Computed values

1. Ba2GeSi3 [Fmmm]: r2SCAN unscreened plasma energy of free electrons 4.29 eV, least unscreened plasma energy over polarisations 2.23 eV, lowest plasmon 11.78 eV, plasmonic quality −ε1/ε2 at 633 nm 0.43, sunlight absorbed by an opaque piece 45 %, daylight through a 10 nm film 51 %
2. ordered Hf₀.₅Zr₀.₅B₂ [Pmmm, No. 47]: r2SCAN unscreened plasma energy of free electrons 4.65 eV, least unscreened plasma energy over polarisations 4.52 eV, lowest plasmon 21.46 eV, sunlight absorbed by an opaque piece 45 %, daylight through a 10 nm film 22 %, width of hyperbolic range 0.00 eV
3. YZnSn₂ [P4/mmm, No. 123]: r2SCAN unscreened plasma energy of free electrons 7.18 eV, least unscreened plasma energy over polarisations 6.56 eV, lowest plasmon 13.88 eV, plasmonic quality −ε1/ε2 at 633 nm 0.69, sunlight absorbed by an opaque piece 25 %, daylight through a 10 nm film 22 %
4. Tb₂Ni₂Zn [Immm, No. 71]: r2SCAN unscreened plasma energy of free electrons 3.86 eV, least unscreened plasma energy over polarisations 2.96 eV, lowest plasmon 13.54 eV, sunlight absorbed by an opaque piece 40 %, daylight through a 10 nm film 22 %, width of hyperbolic range 0.00 eV
5. Ta₅AuS [F4̄3m, No. 216]: r2SCAN unscreened plasma energy of free electrons 1.87 eV, lowest plasmon 21.38 eV, sunlight absorbed by an opaque piece 45 %, daylight through a 10 nm film 22 %, mean interband ε2 from 800 to 2500 nm 41
6. Ba₂Au₄Zn₃Ge [P4̄m2, No. 115]: r2SCAN unscreened plasma energy of free electrons 3.71 eV, least unscreened plasma energy over polarisations 2.45 eV, lowest plasmon 10.38 eV, plasmonic quality −ε1/ε2 at 633 nm 0.73, sunlight absorbed by an opaque piece 33 %, daylight through a 10 nm film 25 %
7. Au₂ZrGa [I4/mmm, No. 139]: r2SCAN unscreened plasma energy of free electrons 5.35 eV, least unscreened plasma energy over polarisations 4.98 eV, lowest plasmon 13.27 eV, plasmonic quality −ε1/ε2 at 633 nm 0.20, sunlight absorbed by an opaque piece 38 %, daylight through a 10 nm film 22 %
8. Zr₂Rh₂Sn [P4/mbm, No. 127]: r2SCAN unscreened plasma energy of free electrons 3.38 eV, least unscreened plasma energy over polarisations 2.74 eV, lowest plasmon 15.37 eV, sunlight absorbed by an opaque piece 41 %, daylight through a 10 nm film 21 %, width of hyperbolic range 0.00 eV
9. MgNiIn [Fddd, No. 70]: r2SCAN unscreened plasma energy of free electrons 4.11 eV, least unscreened plasma energy over polarisations 3.21 eV, lowest plasmon 12.62 eV, plasmonic quality −ε1/ε2 at 633 nm 0.17, sunlight absorbed by an opaque piece 37 %, daylight through a 10 nm film 26 %
10. TaNb₂Ir₃ [P4/mmm, No. 123]: r2SCAN unscreened plasma energy of free electrons 7.35 eV, least unscreened plasma energy over polarisations 6.79 eV, lowest plasmon 13.52 eV, sunlight absorbed by an opaque piece 37 %, daylight through a 10 nm film 15 %, width of hyperbolic range 0.00 eV
11. BaPd₄Ga₄ [I4/m, No. 87]: r2SCAN unscreened plasma energy of free electrons 4.23 eV, least unscreened plasma energy over polarisations 4.14 eV, lowest plasmon 11.43 eV, plasmonic quality −ε1/ε2 at 633 nm 0.60, sunlight absorbed by an opaque piece 37 %, daylight through a 10 nm film 36 %
12. Mg3Ir8B6 [Fmmm]: r2SCAN unscreened plasma energy of free electrons 3.24 eV, least unscreened plasma energy over polarisations 2.88 eV, lowest plasmon 23.70 eV, sunlight absorbed by an opaque piece 49 %, daylight through a 10 nm film 27 %, width of hyperbolic range 0.00 eV
13. Pd₇InAs₂Te₂ [I4/mmm, No. 139]: r2SCAN unscreened plasma energy of free electrons 4.84 eV, least unscreened plasma energy over polarisations 2.02 eV, lowest plasmon 15.00 eV, plasmonic quality −ε1/ε2 at 633 nm 0.58, sunlight absorbed by an opaque piece 31 %, daylight through a 10 nm film 23 %
14. Sc4AsS4 [I4/m]: r2SCAN unscreened plasma energy of free electrons 2.92 eV, least unscreened plasma energy over polarisations 2.77 eV, lowest plasmon 1.05 eV, width of clear window above plasmon 0.11 eV, sunlight absorbed by an opaque piece 67 %, daylight through a 10 nm film 48 %
15. MgPt₇Bi₂P₂ [I4/mmm, No. 139]: r2SCAN unscreened plasma energy of free electrons 4.26 eV, least unscreened plasma energy over polarisations 3.19 eV, lowest plasmon 16.44 eV, plasmonic quality −ε1/ε2 at 633 nm 0.22, sunlight absorbed by an opaque piece 35 %, daylight through a 10 nm film 17 %
16. Sr₃Ag₄Si₄ [Immm, No. 71]: r2SCAN unscreened plasma energy of free electrons 4.07 eV, least unscreened plasma energy over polarisations 3.81 eV, lowest plasmon 12.56 eV, plasmonic quality −ε1/ε2 at 633 nm 0.08, sunlight absorbed by an opaque piece 47 %, daylight through a 10 nm film 48 %
17. Sr₄AgIn₃ [P4/mmm, No. 123]: r2SCAN unscreened plasma energy of free electrons 4.72 eV, least unscreened plasma energy over polarisations 3.97 eV, lowest plasmon 9.96 eV, plasmonic quality −ε1/ε2 at 633 nm 0.85, sunlight absorbed by an opaque piece 34 %, daylight through a 10 nm film 43 %
18. Ni₇GeSb₂ [I4/mmm, No. 139]: r2SCAN unscreened plasma energy of free electrons 3.47 eV, least unscreened plasma energy over polarisations 3.32 eV, lowest plasmon 17.33 eV, plasmonic quality −ε1/ε2 at 633 nm 0.65, sunlight absorbed by an opaque piece 36 %, daylight through a 10 nm film 30 %
19. YMgPt₄Si₂ [Amm2, No. 38]: r2SCAN unscreened plasma energy of free electrons 4.13 eV, least unscreened plasma energy over polarisations 3.47 eV, lowest plasmon 17.77 eV, sunlight absorbed by an opaque piece 47 %, daylight through a 10 nm film 31 %, width of hyperbolic range 0.00 eV
20. ordered Zn₂Ga₀.₅Al₂.₅ [C2/m, No. 12]: r2SCAN unscreened plasma energy of free electrons 10.98 eV, least unscreened plasma energy over polarisations 9.39 eV, lowest plasmon 14.32 eV, plasmonic quality −ε1/ε2 at 633 nm 2.7, sunlight absorbed by an opaque piece 8 %, daylight through a 10 nm film 10 %
21. CuZnGa₃ [C2/m, No. 12]: r2SCAN unscreened plasma energy of free electrons 8.31 eV, least unscreened plasma energy over polarisations 7.40 eV, lowest plasmon 13.62 eV, plasmonic quality −ε1/ε2 at 633 nm 1.1, sunlight absorbed by an opaque piece 17 %, daylight through a 10 nm film 13 %
22. Pt₂RhSb [P4/mmm, No. 123]: r2SCAN unscreened plasma energy of free electrons 2.84 eV, lowest plasmon 22.51 eV, sunlight absorbed by an opaque piece 43 %, daylight through a 10 nm film 11 %, width of hyperbolic range 0.00 eV, mean interband ε2 from 800 to 2500 nm 21
23. Sr₂Al₂Si₃ [C2/m, No. 12]: r2SCAN unscreened plasma energy of free electrons 2.11 eV, least unscreened plasma energy over polarisations 1.47 eV, lowest plasmon 13.32 eV, sunlight absorbed by an opaque piece 60 %, daylight through a 10 nm film 28 %, width of hyperbolic range 0.00 eV
24. ScNiGe [Pnma]: r2SCAN unscreened plasma energy of free electrons 3.56 eV, least unscreened plasma energy over polarisations 2.84 eV, lowest plasmon 16.86 eV, sunlight absorbed by an opaque piece 50 %, daylight through a 10 nm film 30 %, width of hyperbolic range 0.00 eV
25. BaLaPd₄In₂ [P6̄m2, No. 187]: r2SCAN unscreened plasma energy of free electrons 4.54 eV, least unscreened plasma energy over polarisations 2.60 eV, lowest plasmon 9.63 eV, plasmonic quality −ε1/ε2 at 633 nm 0.21, sunlight absorbed by an opaque piece 40 %, daylight through a 10 nm film 44 %
26. Zr₂Ni₄AlSb [P3̄m1, No. 164]: r2SCAN unscreened plasma energy of free electrons 3.45 eV, least unscreened plasma energy over polarisations 1.91 eV, lowest plasmon 15.44 eV, sunlight absorbed by an opaque piece 50 %, daylight through a 10 nm film 22 %, width of hyperbolic range 0.00 eV
27. Y2CoPdGe4 [Amm2]: r2SCAN unscreened plasma energy of free electrons 4.50 eV, least unscreened plasma energy over polarisations 2.79 eV, lowest plasmon 15.68 eV, sunlight absorbed by an opaque piece 45 %, daylight through a 10 nm film 29 %, width of hyperbolic range 0.00 eV
28. HfZrAuN [Cmcm, No. 63]: r2SCAN unscreened plasma energy of free electrons 3.38 eV, least unscreened plasma energy over polarisations 2.64 eV, lowest plasmon 15.03 eV, plasmonic quality −ε1/ε2 at 633 nm 0.03, sunlight absorbed by an opaque piece 44 %, daylight through a 10 nm film 24 %
29. Ti5MoRh4 [P4/mmm]: r2SCAN unscreened plasma energy of free electrons 4.13 eV, least unscreened plasma energy over polarisations 2.21 eV, lowest plasmon 11.08 eV, sunlight absorbed by an opaque piece 41 %, daylight through a 10 nm film 22 %, width of hyperbolic range 0.00 eV
30. PdPtCuAl [Pmmm, No. 47]: r2SCAN unscreened plasma energy of free electrons 4.71 eV, least unscreened plasma energy over polarisations 3.97 eV, lowest plasmon 18.00 eV, plasmonic quality −ε1/ε2 at 633 nm 0.25, sunlight absorbed by an opaque piece 37 %, daylight through a 10 nm film 22 %
31. Sr₂Pt₂Bi₃ [C2/m, No. 12]: r2SCAN+rVV10 unscreened plasma energy of free electrons 3.80 eV, least unscreened plasma energy over polarisations 2.94 eV, lowest plasmon 11.31 eV, plasmonic quality −ε1/ε2 at 633 nm 0.19, sunlight absorbed by an opaque piece 43 %, daylight through a 10 nm film 28 %
32. Y3PtZn3Si2 [P-62m]: r2SCAN unscreened plasma energy of free electrons 2.82 eV, least unscreened plasma energy over polarisations 2.73 eV, lowest plasmon 14.52 eV, sunlight absorbed by an opaque piece 50 %, daylight through a 10 nm film 26 %, width of hyperbolic range 0.00 eV